First-principles data

CMo2 in No. 164 by PBEsol → ΔHf -0.1 eV per atom [expt.: CMo2 (phase not stated): formation enthalpy = -10.9 kcal/mol (298 K)]
Sc3TiO in Pm-3m, on the lattice of Sc3SnO by SCAN → N(E) within ~0.2 eV of EF 0.821 states/eV per atom, spin polarisation of the electronic states near the Fermi level -35.45 %
SrCuBr3 in Pna21 by r2SCAN+rVV10 → strontium electric field gradient (Vzz) -3.06 ×10²¹ V/m², electric field gradient asymmetry η at the strontium nucleus 0.26, magnitude of the Sr quadrupole coupling constant 22.6 MHz, highest ν_NQR(Sr) 3.74 MHz, copper electric field gradient (Vzz) 9.06 ×10²¹ V/m², electric field gradient asymmetry η at the copper nucleus 0.10
P42/mnm CoF2(100) on P21/c Ca3WO6(010) by r2SCAN+rVV10 with HSE06 band edges → valence band offset of CoF2 with respect to Ca3WO6 0.31 eV, conduction band offset of CoF2 with respect to Ca3WO6 0.65 eV
BaPdTe in No. 109, hole-type charge carriers by HSE06 + SOC → highest power factor normalised by the relaxation time at 600 K 48 ×10¹⁰ W/(m K² s), highest power factor normalised by the relaxation time at 900 K 71 ×10¹⁰ W/(m K² s)
gallium oxide in No. 60, temperature: 300 K by r2SCAN → median free path ℓ of the phonons that carry heat 37 nm, median group velocity vg of the heat carriers 3.9 km/s, median lifetime of heat-carrying phonons 7.6 ps
Rb4Au2BrCl in P2/m by r2SCAN+rVV10 → b-axis hole mass mh,b 2.5 m₀, hole effective mass along a 2.7 m₀
Y8C3O2 in No. 12 by r2SCAN → ε1 at 633 nm 4.3, imaginary part of the relative permittivity at 633 nm 10
Sn7GeO16 in No. 71, Al on the Sn site (AlSn), Wyckoff position 2a (0, 0, 0) by r2SCAN with HSE06 band edges (remark: further charges may be stable) → ZPL position for electron capture by a center of charge 0 1.87 eV, relaxation energy E_rel (electron capture, initial charge 0) 0.96 eV, ⟨ħω⟩ (e⁻ capture, initial q = 0) 62 meV, S (Huang–Rhys, lower bound) for e⁻ capture at q = 0 15.5, classical activation energy for non-radiative electron capture by a centre of charge 0 0.21 eV, photoluminescence peak energy for radiative recombination of a conduction-band electron with the defect in charge state 0 0.91 eV
Pt2Si(112) (I4/mmm) with a V5Si3(110) (I4/mcm) overlayer by r2SCAN+rVV10 → W_sep 3.89 J/m², minimum distance across the interface d_min 2.46 Å, work function of V5Si3 minus that of Pt2Si -1.09 eV
CoNi3Pt2 in Pm by r2SCAN → largest site-resolved magnetic moment 2.08 μ_B, μ_0M_s 0.79 T, Fermi-level spin polarization magnitude 62 %, lowest energy among non-FM spin configurations, referenced to FM 26 meV per magnetic atom
Rb3PuV2O8 in P-3m1 by HSE06 → calculated Eg 2.4 eV